CdZn5S4Se2 (space group P3m1, #156) was studied in PBEsol, where its C13 equals 43.52 GPa, its C33 equals 130.9 GPa, its C44 equals 23.67 GPa, its ν (Hill average) equals 0.322, its polycrystalline P-wave velocity equals 4.756 km/s and its vt (polycrystal) equals 2.438 km/s. ScPd2Zn (space group Fm-3m) was studied in r²SCAN, where its Sc 3d PDOS at EF (states/eV/Sc atom) equals 0.78, its Pd 4d PDOS at EF (states/eV/Pd atom) equals 0.21 and its Zn 3d PDOS at EF (states/eV/Zn atom) equals 0.007. CaAg2ZnF8 (space group P-1) was studied in HSE06, where its calculated Eg equals 2.86 eV. C on As's site in chalcopyrite CdSnAs2 (space group I-42d) was studied in HSE06, where its acceptor level (0/−) above Ev equals 0.02 eV and its acceptor level (0/−) below Ec equals 0.26 eV. Within r²SCAN, La2Rh3GaSi4 (space group P-4m2) is found to have an interband imaginary permittivity ε″ at 3 eV of 11 and an interband imaginary permittivity ε″ at 5 eV of 9.2. ordered CaCuSb0.5As0.5 (space group Imma, #74) was studied in LDA, where its calculated Eg equals 0.00 eV. Ruddlesden-Popper SrLa2Al2O7 (temp. 600 K) was studied in r²SCAN, where its median free path ℓ of the phonons that carry heat equals 4.0 nm, its median group velocity of heat-carrying phonons equals 3.5 km/s and its median τ of heat-carrying phonons equals 1.6 ps. Sc4Hf4Zr (space group C2/m, #12) was studied in r²SCAN, where its Vzz at the Zr nucleus equals 9.44 ×10²¹ V/m², its zirconium electric field gradient (EFG) asymmetry parameter equals 0.27, its absolute value of eQV_zz/h at the zirconium nucleus equals 40.2 MHz and its highest Zr NQR frequency equals 11.9 MHz. Holes in Ag3TaTe4 (space group P-43m, #215) was studied in HSE06 + SOC, where its (S²σ/τ)_max at T = 300 K subject to abs(S) ≥ 100 μV/K equals 6.4 ×10¹⁰ W/(m K² s). NbCu3Zn2 (space group P4/mmm, #123) was studied in r²SCAN, where its Vzz at the Nb nucleus equals 3.60 ×10²¹ V/m², its niobium electric field gradient (EFG) asymmetry parameter equals 0.00, its absolute value of eQV_zz/h at the niobium nucleus equals 27.9 MHz, its highest Nb NQR frequency equals 4.64 MHz, its Vzz at the Zn nucleus equals -0.40 ×10²¹ V/m² and its zinc electric field gradient (EFG) asymmetry parameter equals 0.00. Within vdW-DF-C09, the Lu_La defect (12-fold site) in La4O (space group R-3m, #166) (1 in every 28 substituted) is found to have a density of states within about 0.4 eV of the Fermi energy of 1.021 states/eV per atom. Within r²SCAN, La5Ru2Au (space group I4/mcm, #140) is found to have a reflectance at 450 nm of 56 %, a reflectance at 550 nm of 59 %, a reflectance at 633 nm of 63 % and a reflectance at 650 nm of 63 %.